Simulation summary

| Compound | Symmetry | System | Theory | Remark | Result |
|---|---|---|---|---|---|
| scheelite-type KTcO₄ | - | Ba_K, under the most favorable growth conditions for the defect | r²SCAN with HSE06 band edges | further charges may be stable; Its formation energy is below zero at every Fermi level, so either the crystal takes up this defect in bulk, or a competing phase that would limit it isn't listed | formation energy at the VBM for charge state +1 -3.80 eV |
| monoclinic NaSmRhTaO₆ | P2₁/m | - | r2SCAN | - | ρ 7.80 g/cm3; ΔE vs. competing phases 29 meV per atom |
| tetragonal Ti₂WRh₉ | P4/mmm | - | r2SCAN | - | ρλ along the worst axis 11.4 ×10⁻¹⁶ Ω m² |
| NiGeS3 | C2/m | - | r²SCAN+rVV10 | - | Ni 3d orbital occupancy per atom 8.7; mean energy of the filled nickel 3d states measured from the valence band edge -1.38 eV; Ge 4s orbital occupancy per atom 1.2; mean energy of the filled germanium 4s states measured from the valence band edge -10.61 eV; Ge 4p orbital occupancy per atom 2.2; S 3p orbital occupancy per atom 4.5 |
| monoclinic BaSr₃Zr₄O₁₂ | Pm | - | r2SCAN | - | total (electronic + ionic) dielectric constant 40 |
| hexagonal SrGa₂As₂O | P6₃mc | - | r²SCANh, of the electrons alone, at long wavelengths | - | n_max − n_min 0.522; real part of the refractive index 2.778 |
| monoclinic CaCF | C2/m | - | r2SCAN | - | VB1–VB2 splitting 0.96 eV |
| tetragonal Sr₆As₃O₂ | I4/mmm | - | r²SCAN+rVV10 | - | enthalpy of formation -1.9 eV/atom |
| triclinic C₁₆H₁₁N₃ | P1̄ | at a pressure of 1 GPa | r²SCAN+D3(BJ) | - | calculated energy band gap 1.8 eV |
| LaMgNi2Ge2 | P-3m1 | - | r²SCAN with the coupling to phonons | - | γ (r2SCAN) 18.87 mJ/(mol K²) |
| Pnma Ca3AsN(110) on I41/amd YPO4(100) | - | - | r²SCAN+rVV10 with HSE06 band edges | - | E_v(film) - E_v(substrate) 5.38 eV; E_c(film) - E_c(substrate) -0.861 eV |
| tetragonal Sr₂Ca₂Sb₂Te | I4/mmm | - | rSCAN | - | cell volume per atom 39 Å^3/atom |
| tetragonal InSbTe₂ | P4/mmm | - | MACE-MPA-0 (machine-learned potential) | - | enthalpy of formation -0.2 eV/atom |
| rhombohedral In₂Al₃As₅ | R3̄m | - | LDA | - | density of states within about 0.2 eV of the Fermi energy 0.490 states/eV per atom |
| orthorhombic RbCeAgS₃ | Cmcm | - | r²SCAN+rVV10 | - | VB1–VB2 splitting 0.00 eV |
| zinc-blende BAs | - | nearest-neighbor Si_As–V_As pair | HSE06 | Si_As–v_As(0) can rearrange into a lower defect; Si_As–v_As(-1) can rearrange into a lower defect | ε(0/1-) − E_v 1.17 eV; E_c − ε(0/1-) 0.66 eV |
| MgCd3S4 | P-43m | Mg vacancy | r²SCAN+rVV10 with HSE06 band edges | further charges may be stable | ZPL energy for electron capture by the -1 charge state 1.20 eV; reorganization energy for electron capture by the q = -1 defect 0.61 eV; mean energy of the phonons coupled to electron capture by a center of charge -1 18 meV; S (Huang–Rhys, lower bound) for e⁻ capture at q = -1 33.5; configuration-coordinate crossing-point barrier for electron capture by the -1 charge state 0.15 eV; vertical emission energy for radiative electron capture by the -1 state 0.60 eV |
| rhombohedral Na₂SrSnS₄ | R3c | - | r²SCAN shifted to the HSE06 gap | - | long-wavelength limit of the optical refractive index n_∞ 2.11; optical permittivity ε_opt 4.44; refractive index n (λ = 589 nm) 2.20; long-wavelength Δn 0.035; Δn at 589 nm 0.039; V-number 16 |
| Tl2CePuS4 | P2/m | - | r²SCAN+rVV10 | - | effective mass of electrons 7.90 m_0 |
| TlNbOBr4 | C2 | electrons | HSE06 with spin–orbit coupling | - | thermopower S with 1e+18 carriers/cm³ at 900 K -672 μV K⁻¹; thermopower S with 1e+19 carriers/cm³ at 900 K -474 μV K⁻¹; thermopower S with 1e+20 carriers/cm³ at 900 K -276 μV K⁻¹; thermopower S with 1e+21 carriers/cm³ at 900 K -86 μV K⁻¹ |
| P42/mnm TiO2(110) on P42/mnm MgF2(110) | - | - | r²SCAN+rVV10 with HSE06 band edges | - | E_v(film) - E_v(substrate) 2.92 eV; E_c(film) - E_c(substrate) -3.33 eV |
| monoclinic YNi₂Te₃ | P2₁/m | - | r2SCAN | - | R(450 nm) 32 %; R(550 nm) 33 %; R(633 nm) 30 %; R(650 nm) 30 % |
| Na4Ga3Ge3O12Cl | P-43n | - | r2SCAN | signs depend on the cell's orientation | e14 component of the piezoelectric stress tensor 0.18 C m⁻² |
| cubic BaZrO₃ | Pm3̄m | holes in the valence band | r²SCAN with spin–orbit coupling | - | maximum PF/τ at 300 K 35 ×10¹⁰ W/(m K² s); maximum PF/τ at 600 K 67 ×10¹⁰ W/(m K² s); maximum PF/τ at 900 K 92 ×10¹⁰ W/(m K² s) |